DFT results

Formula  Symmetry  Case  experimental value  Theory  Remark  Result
Be2Cd3S3Se2  R3m, #160  -  -  DFT-PBEsol  -  Debye temperature from elastic constants 245.2 K
Ba4RhPd  C2/c, #15  -  -  r2SCAN+rVV10  -  elastic tensor component C46 0.0 GPa
Co6In5Al  Cmmm  -  -  r2SCAN+rVV10  -  D(E) averaged from about 0.4 eV below to about 0.4 eV above EF 0.800 states/eV per atom; spin polarization near the Fermi level -42.40 %; maximum local spin moment 0.909 μ_B
AlP (100) on top of cubic ZnS (100), coincidence cell 2  -  -  -  r2SCAN+rVV10 with dielectric-dependent hybrid r2SCAN band edges  this method missed its lab check  conduction band step from ZnS to AlP -0.96 eV
Zn2SnSiN4  Pmn2_1, #31  -  -  DFT-r2SCAN  -  elastic tensor component C11 332 GPa; elastic tensor component C12 126 GPa; elastic tensor component C13 93.8 GPa; elastic tensor component C22 304 GPa; elastic tensor component C23 98.2 GPa; elastic tensor component C33 361 GPa
melt-quenched amorphous W0.7Pd0.18Co0.12  -  -  -  DFT-r2SCAN  a learned potential made the glass  mass per unit volume 16.647 g/cm^3; average CN 12.48; mean bond length 2.808 Å; formation energy per atom 0.352 eV per atom
BaTcO4I  C2/m, #12  -  -  r2SCAN+rVV10 shifted to the HSE06 gap  -  calculated optical absorption onset relative to Eg 0.13 eV; energy at which direct absorption first reaches 10 per micrometre 2.07 eV; direct contribution to the absorption coefficient at 589 nm 13 per μm; limiting efficiency of a 0.5-micrometre-thick solar cell based on the direct absorption spectrum 26.9 %
36H-SiC  P3m1  +2.25% shear strain between [0001] and [11-20]  unstrained SiC (alpha, wurtzite, P63mc): electron mass = 0.6 m_e (300 K)  DFT-HSE06  -  average electron effective mass 0.49 m_0
KBi3O4Br2  Amm2, #38  -  -  r2SCAN shifted to the HSE06 gap with spin–orbit coupling  -  n(0) 2.23; ε∞ 4.98; 589 nm refractive index 2.34; long-wavelength birefringence 0.181; double refraction for 589 nm light 0.217; Abbe number (νd) 14
MgSn4Te5  R-3m, #166  3d core orbital of tin, reference: white tin, in space group 141  -  DFT-r2SCAN  -  Fermi-level-referenced binding energy (BE) 486.12 eV; core-level ΔEb 1.22 eV; initial-state shift 0.79 eV; final-state contribution to the core-level shift 0.43 eV
CaLaCrMoO6  Pc, #7  -  -  r2SCAN+U  -  net magnetic moment μ 0.1 μB per atom
Ca5Au2In  I4/mcm, #140  -  -  DFT-r2SCAN  -  resistivity–mean free path product along the worst axis 31.0 ×10⁻¹⁶ Ω m²
titanium trisulfide  P2_1/m, #11  -  highest zone-centre phonon = 559 cm⁻¹ (Ag diatomic S-S stretch, Raman)  optB86b-vdW  without LO-TO splitting  maximum zone-center phonon frequency (no LO-TO splitting) 533 cm⁻¹
Ta (110) on CuFeO2 (11-20)  -  -  -  r2SCAN+rVV10  this method failed a lab check: work of separation  work of separation 3.52 J/m^2
MgHg3Se4  I-42m  -  -  HSE06 with spin-orbit coupling  -  calculated E_gap 0.7 eV
Zr6PtSe2  P-62m, #189  -  -  DFT-r2SCAN  -  density of states at the Fermi level with spin-orbit coupling 0.42 per eV per atom
Y2Al  Cmcm, #63  -  -  DFT-r2SCAN  -  imaginary part of the interband dielectric function at 0.5 eV 27; imaginary part of the interband dielectric function at 0.75 eV 35; imaginary part of the interband dielectric function at 1 eV 26; imaginary part of the interband dielectric function at 1.25 eV 24; imaginary part of the interband dielectric function at 1.5 eV 23; imaginary part of the interband dielectric function at 2 eV 24
CaAgBi  P63mc  Ca on Ag's site, in the growth that favours it most  -  r2SCAN+rVV10 with HSE06 band edges  -  formation energy (EF = Eg/2) 1.49 eV
Ca2GaRhO6  P2_1/c, #14  -  -  DFT-r2SCAN  -  number of 4s electrons per gallium atom in filled states 0.5; normalized first moment of the occupied Ga 4s projected density of states about EF -6.98 eV; number of 4p electrons per gallium atom in filled states 0.7; normalized first moment of the occupied Ga 4p projected density of states about EF -4.74 eV; number of 4d electrons per rhodium atom in filled states 6.7; normalized first moment of the occupied Rh 4d projected density of states about EF -4.20 eV
La2Au4AlGe3  P-4m2, #115  -  -  DFT-r2SCAN  -  size of the Al NMR quadrupolar coupling CQ 8.28 MHz; highest nuclear quadrupole resonance frequency of aluminum 2.48 MHz
C16H28Cu4I4N4O2S2  P-1, #2  -  -  r2SCAN+rVV10  -  E_form -0.2 eV per atom
Zr2CoGe2  C2/m, #12  -  -  DFT-r2SCAN  -  number of 4d electrons per zirconium atom in filled states 3.1; normalized first moment of the occupied Zr 4d projected density of states about EF -2.29 eV; number of 3d electrons per cobalt atom in filled states 7.9; normalized first moment of the occupied Co 3d projected density of states about EF -2.21 eV; number of 4s electrons per germanium atom in filled states 1.3; normalized first moment of the occupied Ge 4s projected density of states about EF -9.52 eV
Ba3RhGa3  C2/m  -  -  DFT-r2SCAN  -  average Ba Bader charge 1.09 e; average Rh Bader charge -1.19 e; average Ga Bader charge -0.70 e
strontium hafnate  Cmcm, #63  -  -  DFT-r2SCAN  doubtful  directional harmonic mean hole mass ⟨1/mh*⟩⁻¹ 1.787 m_0